According to r2SCAN+rVV10, MgHg<sub>2</sub>Cd<sub>2</sub>Te<sub>5</sub> in I-4m2, No. 119 has a total spin moment of 0.00 μB/formula unit.

According to DFT (PBE), KLi<sub>2</sub>BN<sub>2</sub> in I4/mmm, No. 139 has a total spin moment of 0.00 μB/formula unit.

According to DFT (r2SCAN), LiMoBeB<sub>3</sub> in Pmm2, No. 25 has a total spin moment of 0.00 μB/formula unit.

According to r2SCAN+U, RbCeSn<sub>2</sub>Br<sub>8</sub> in P-1, No. 2 has a total spin moment of 1.00 μB/formula unit.

At the DFT (r2SCAN) level, Na<sub>2</sub>Sc<sub>5</sub>AlSn<sub>2</sub>O<sub>2</sub> in I4/mmm, No. 139 shows a total spin moment of 0.00 μB/formula unit.

According to DFT (PBEsol), Ni<sub>7</sub>Si in Fm-3m, No. 225 has a total spin moment of 2.41 μB/formula unit.

At the hybrid DFT (HSE06) level, Fe2Ni3Pd4 in C2/m shows a total spin moment of 10.67 μB/formula unit.

At the DFT (r2SCAN) level, MnGa<sub>3</sub> in Pm-3m, No. 221 shows a total spin moment of 3.8 μB/formula unit.